Calculated properties

| Formula | Space group | Method | Remark | Result |
|---|---|---|---|---|
| SnGeSiO6 | P2 | DFT-PBE | - | cell volume (Z = 1) 160.1 Å³ |
| In2Cu2Co2TiZr | P-4m2 | DFT-r2SCAN | - | cell volume 119.7 Å³; number of formula units Z 1 |
| Fe2Zr5 | C2/c | DFT-r2SCAN | - | cell volume (Z = 4) 555.2 Å³; volume per atom 19.83 Å³ |
| Mg4Ra4Sb3PH4 | P3m1 | DFT-PBEsol | - | cell volume 400.9 Å³; number of atoms in the cell 16 |
| Y2TeSe2 | C2/m | DFT-PBEsol | - | cell volume (Z = 4) 593.2 Å³ |
| SnSb2Te4 | R-3m | r²SCAN+rVV10 | - | cell volume (hexagonal axes, Z = 3) 686.3 Å³ |
| LaIrAl | P-62m | SevenNet-l3i5 (machine-learned potential) | - | cell volume (Z = 3) 190.1 Å³ |
| InGaSTe | P-3m1 | rVV10 | - | cell volume 234.3 Å³; number of atoms in the cell 8 |
| SnInTi | Cmcm | r²SCAN+SOC | - | cell volume (Z = 4) 248.2 Å³ |
| Al3Mo2 | C2/m | optB86b-vdW | - | cell volume 151.2 Å³; number of formula units Z 2 |
| ZnLaPN | R3m | MACE-MPA-0 (machine-learned potential) | doubtful: it relaxed to a cell whose proportions differ from the given one's by over 8% | cell volume (hexagonal axes) 242.4 Å³; number of atoms in the cell 12 |
| AlCuSi2As4 | I-42m | DFT-r2SCAN | - | cell volume (Z = 2) 337.1 Å³ |
| ZrHfAs | Pnma | DFT-r2SCAN | - | cell volume (12 atoms) 234.4 Å³ |
| PbOsBe | I4mm | N12 | - | cell volume (Z = 2) 93.42 Å³ |
| C2SF6 | P21/m | r²SCAN+rVV10 | - | cell volume (Z = 2) 234.0 Å³ |
| rhombohedral Sb | R-3m | PET-OMAD-S (machine-learned potential) | - | cell volume (hexagonal axes, 6 atoms) 178.6 Å³ |